| crystal | space group | case | theory | remark | result |
|---|---|---|---|---|---|
| rhombohedral Bi2TeS2 | R3m, no. 160 | S-on-Bi antisite defect (SBi), site 3a at 0 0 0 | r2SCAN+rVV10 with HSE06 band edges | - | 0–0 transition energy for hole capture starting from charge state 0 0.70 eV; relaxation energy E_rel (hole capture, initial charge 0) 0.35 eV; average phonon energy ⟨ħω⟩ for hole trapping at a defect of charge 0 14 meV; HR factor S, lower limit (h⁺ capture, charge state 0) 24.7; classical energy barrier for hole capture by multiphonon emission at charge 0 0.09 eV; emission peak energy for radiative hole capture in charge state 0 0.35 eV |
| tetragonal ordered Mg0.5Hg0.5Te | I-42d, no. 122 | F replacing Te (FTe) | r2SCAN+rVV10 with HSE06 band edges | - | 0–0 transition energy for hole capture starting from charge state -3 1.35 eV; relaxation energy E_rel (hole capture, initial charge -3) 0.37 eV; average phonon energy ⟨ħω⟩ for hole trapping at a defect of charge -3 13 meV; classical energy barrier for hole capture by multiphonon emission at charge -3 0.66 eV; emission peak energy for radiative hole capture in charge state -3 0.98 eV; 300 K emission peak width (FWHM) for capture of a VBM hole by the -3 charge state 0.33 eV |
| BaYAgTe3 | Cmcm | Co on Y's site | r2SCAN+rVV10 with HSE06 band edges | further charges may be stable | 0–0 transition energy for hole capture starting from charge state -2 1.00 eV; relaxation energy E_rel (hole capture, initial charge -2) 0.43 eV; average phonon energy ⟨ħω⟩ for hole trapping at a defect of charge -2 11 meV; HR factor S, lower limit (h⁺ capture, charge state -2) 38.8; classical energy barrier for hole capture by multiphonon emission at charge -2 0.19 eV; emission peak energy for radiative hole capture in charge state -2 0.57 eV |
| tetragonal calcium selenogallate | I422, no. 97 | F replacing Se (FSe) | r2SCAN+rVV10 with HSE06 band edges | further charges may be stable | 0–0 transition energy for hole capture starting from charge state -1 1.57 eV; relaxation energy E_rel (hole capture, initial charge -1) 0.73 eV; average phonon energy ⟨ħω⟩ for hole trapping at a defect of charge -1 20 meV; HR factor S, lower limit (h⁺ capture, charge state -1) 36.0; classical energy barrier for hole capture by multiphonon emission at charge -1 0.24 eV; emission peak energy for radiative hole capture in charge state -1 0.84 eV |
| Y4Zr3O12 | P-1 | Mg on Y's site, site 2i at 0.3 0.13 0.61 | r2SCAN with HSE06 band edges | further charges may be stable | E_ZPL (electron capture, initial charge 0) 4.73 eV; Franck-Condon shift d_FC for capture of an electron by a center of charge 0 1.31 eV; mean energy of the phonons coupled to electron capture by a center of charge 0 51 meV; lower-bound Huang-Rhys factor for capture of an electron by the defect with charge 0 25.7; classical energy barrier to non-radiative electron capture by the defect in charge state 0 2.23 eV; free-to-bound emission peak (radiative electron capture, initial q = 0) 3.42 eV |
| 8H-SiC | P63mc | interstitial C | HSE | - | E_ZPL (electron capture, initial charge +2) 1.66 eV; Franck-Condon shift d_FC for capture of an electron by a center of charge +2 0.64 eV; free-to-bound emission peak (radiative electron capture, initial q = +2) 1.02 eV; PL band width W(300 K) for electron capture by the +2 state 0.60 eV |
| tetragonal TaRhSr2O6 | I4/m, no. 87 | Rh vacancy (VRh) | r2SCAN with HSE06 band edges | further charges may be stable | E_ZPL (electron capture, initial charge -2) 2.46 eV; Franck-Condon shift d_FC for capture of an electron by a center of charge -2 0.45 eV; mean energy of the phonons coupled to electron capture by a center of charge -2 84 meV; lower-bound Huang-Rhys factor for capture of an electron by the defect with charge -2 5.3; classical energy barrier to non-radiative electron capture by the defect in charge state -2 2.28 eV; free-to-bound emission peak (radiative electron capture, initial q = -2) 2.02 eV |
| zinc-blende ZnSe | F-43m, no. 216 | Se self-interstitial (Se_i) | HSE | - | E_ZPL (electron capture, initial charge +1) 1.92 eV; Franck-Condon shift d_FC for capture of an electron by a center of charge +1 0.31 eV; mean energy of the phonons coupled to electron capture by a center of charge +1 24 meV; lower-bound Huang-Rhys factor for capture of an electron by the defect with charge +1 13.2; classical energy barrier to non-radiative electron capture by the defect in charge state +1 2.05 eV; free-to-bound emission peak (radiative electron capture, initial q = +1) 1.61 eV |
| orthorhombic MgCu2SiSe2S2 | Fmm2, no. 42 | vanadium replacing Mg | r2SCAN with HSE06 band edges | further charges may be stable | E_ZPL (electron capture, initial charge +1) 1.77 eV; Franck-Condon shift d_FC for capture of an electron by a center of charge +1 0.28 eV; mean energy of the phonons coupled to electron capture by a center of charge +1 33 meV; lower-bound Huang-Rhys factor for capture of an electron by the defect with charge +1 8.7; classical energy barrier to non-radiative electron capture by the defect in charge state +1 1.94 eV; free-to-bound emission peak (radiative electron capture, initial q = +1) 1.49 eV |
| CsCdBr3 | P63/mmc | Cd on Cs's site | r2SCAN+rVV10 with HSE06 band edges | - | 0–0 transition energy for hole capture starting from charge state 0 2.33 eV; relaxation energy E_rel (hole capture, initial charge 0) 1.18 eV; average phonon energy ⟨ħω⟩ for hole trapping at a defect of charge 0 12 meV; HR factor S, lower limit (h⁺ capture, charge state 0) 97.7; classical energy barrier for hole capture by multiphonon emission at charge 0 0.28 eV; emission peak energy for radiative hole capture in charge state 0 1.15 eV |
| rhombohedral BiScB2O6 | R-3, no. 148 | O self-interstitial (O_i) | r2SCAN with HSE06 band edges | further charges may be stable | E_ZPL (electron capture, initial charge 0) 3.57 eV |
| triclinic ordered Hf0.875Ti0.125O2 | P1, no. 1 | Al replacing Ti (AlTi) | r2SCAN with HSE06 band edges | - | E_ZPL (electron capture, initial charge 0) 3.72 eV; Franck-Condon shift d_FC for capture of an electron by a center of charge 0 1.32 eV; mean energy of the phonons coupled to electron capture by a center of charge 0 52 meV; lower-bound Huang-Rhys factor for capture of an electron by the defect with charge 0 25.3; classical energy barrier to non-radiative electron capture by the defect in charge state 0 1.09 eV; free-to-bound emission peak (radiative electron capture, initial q = 0) 2.40 eV |
| rutile TiO2 | P42/mnm | Ag on Ti's site | r2SCAN with HSE06 band edges | - | 0–0 transition energy for hole capture starting from charge state -3 1.86 eV; relaxation energy E_rel (hole capture, initial charge -3) 0.63 eV; average phonon energy ⟨ħω⟩ for hole trapping at a defect of charge -3 75 meV; HR factor S, lower limit (h⁺ capture, charge state -3) 8.5; classical energy barrier for hole capture by multiphonon emission at charge -3 0.59 eV; emission peak energy for radiative hole capture in charge state -3 1.22 eV |
| beta-Ge3N4 | P63/m | Ga on Ge's site | r2SCAN with HSE06 band edges | further charges may be stable | E_ZPL (electron capture, initial charge 0) 2.69 eV; Franck-Condon shift d_FC for capture of an electron by a center of charge 0 0.69 eV; mean energy of the phonons coupled to electron capture by a center of charge 0 59 meV; lower-bound Huang-Rhys factor for capture of an electron by the defect with charge 0 11.7; classical energy barrier to non-radiative electron capture by the defect in charge state 0 1.43 eV; free-to-bound emission peak (radiative electron capture, initial q = 0) 2.00 eV |
| 3R-molybdenum diselenide | - | Se-on-Mo antisite defect (SeMo) | r2SCAN+rVV10 with HSE06 band edges | - | E_ZPL (electron capture, initial charge 0) 0.76 eV; Franck-Condon shift d_FC for capture of an electron by a center of charge 0 0.02 eV; free-to-bound emission peak (radiative electron capture, initial q = 0) 0.74 eV; PL band width W(300 K) for electron capture by the 0 state 0.08 eV |
| KTaP2O6(P2O7) | P212121 | O vacancy, site 4a at 0.1 0.4 0.92 | r2SCAN with HSE06 band edges | further charges may be stable | E_ZPL (electron capture, initial charge +2) 2.74 eV; Franck-Condon shift d_FC for capture of an electron by a center of charge +2 2.11 eV; mean energy of the phonons coupled to electron capture by a center of charge +2 37 meV; classical energy barrier to non-radiative electron capture by the defect in charge state +2 0.05 eV |
| sinoite (disilicon dinitride oxide) | - | interstitial Mo (Mo_i) | r2SCAN with HSE06 band edges | further charges may be stable | E_ZPL (electron capture, initial charge +2) 3.49 eV; Franck-Condon shift d_FC for capture of an electron by a center of charge +2 1.01 eV; mean energy of the phonons coupled to electron capture by a center of charge +2 66 meV; lower-bound Huang-Rhys factor for capture of an electron by the defect with charge +2 15.4; classical energy barrier to non-radiative electron capture by the defect in charge state +2 1.51 eV; free-to-bound emission peak (radiative electron capture, initial q = +2) 2.47 eV |
| BeGeN2 | I-42d | Dy on Ge's site | r2SCAN with HSE06 band edges | further charges may be stable | E_ZPL (electron capture, initial charge 0) 3.33 eV; Franck-Condon shift d_FC for capture of an electron by a center of charge 0 0.61 eV; mean energy of the phonons coupled to electron capture by a center of charge 0 77 meV; lower-bound Huang-Rhys factor for capture of an electron by the defect with charge 0 8.0; classical energy barrier to non-radiative electron capture by the defect in charge state 0 3.01 eV; free-to-bound emission peak (radiative electron capture, initial q = 0) 2.72 eV |
| tetragonal Bi2DyO4I | P4/mmm, no. 123 | Bi-on-Dy antisite defect (BiDy) | r2SCAN with HSE06 band edges | further charges may be stable | E_ZPL (electron capture, initial charge +1) 2.01 eV; mean energy of the phonons coupled to electron capture by a center of charge +1 64 meV |
| Ba2Sc2(B2O5)(BO3)2 | C2/c | Mg on Sc's site, site 4a at 0 0 0 | r2SCAN with HSE06 band edges | further charges may be stable | E_ZPL (electron capture, initial charge 0) 3.97 eV; Franck-Condon shift d_FC for capture of an electron by a center of charge 0 1.33 eV; mean energy of the phonons coupled to electron capture by a center of charge 0 91 meV; classical energy barrier to non-radiative electron capture by the defect in charge state 0 1.32 eV; free-to-bound emission peak (radiative electron capture, initial q = 0) 2.65 eV; PL band width W(300 K) for electron capture by the 0 state 0.84 eV |
| orthorhombic Ga4CaBaO8 | Imm2, no. 44 | O vacancy (VO), site 4d at 0 0.33 0.08 | r2SCAN with HSE06 band edges | further charges may be stable | E_ZPL (electron capture, initial charge +1) 2.82 eV; Franck-Condon shift d_FC for capture of an electron by a center of charge +1 1.39 eV; mean energy of the phonons coupled to electron capture by a center of charge +1 47 meV; lower-bound Huang-Rhys factor for capture of an electron by the defect with charge +1 29.8; classical energy barrier to non-radiative electron capture by the defect in charge state +1 0.37 eV; free-to-bound emission peak (radiative electron capture, initial q = +1) 1.43 eV |
| rhombohedral barium orthoarsenate | R-3m, no. 166 | Ba vacancy (VBa), site 6c at 0 0 0.21 | r2SCAN with HSE06 band edges | - | E_ZPL (electron capture, initial charge -1) 4.60 eV; Franck-Condon shift d_FC for capture of an electron by a center of charge -1 1.44 eV; mean energy of the phonons coupled to electron capture by a center of charge -1 57 meV; lower-bound Huang-Rhys factor for capture of an electron by the defect with charge -1 25.2; classical energy barrier to non-radiative electron capture by the defect in charge state -1 1.72 eV; free-to-bound emission peak (radiative electron capture, initial q = -1) 3.15 eV |
| triclinic WSb2O6 | P-1, no. 2 | W-on-Sb antisite defect (WSb), site 2i at 0.38 0.92 0.33 | r2SCAN with HSE06 band edges | further charges may be stable | 0–0 transition energy for hole capture starting from charge state +2 2.05 eV; relaxation energy E_rel (hole capture, initial charge +2) 0.81 eV; average phonon energy ⟨ħω⟩ for hole trapping at a defect of charge +2 75 meV; HR factor S, lower limit (h⁺ capture, charge state +2) 10.8; classical energy barrier for hole capture by multiphonon emission at charge +2 0.47 eV; emission peak energy for radiative hole capture in charge state +2 1.24 eV |
| K2NiF4-type C2S | - | Ca self-interstitial (Ca_i) | r2SCAN with HSE06 band edges | further charges may be stable | 0–0 transition energy for hole capture starting from charge state +1 5.16 eV; average phonon energy ⟨ħω⟩ for hole trapping at a defect of charge +1 62 meV; emission peak energy for radiative hole capture in charge state +1 3.82 eV |